Calculated properties

| crystal | space group | functional | total magnetic moment per atom [μ_B/atom] |
|---|---|---|---|
| TlBiS3 | Pnma | r2SCAN+rVV10 | 0.00 |
| Eu2ScP2Cl | P-3m1 | DFT (r2SCAN) | 2.33 |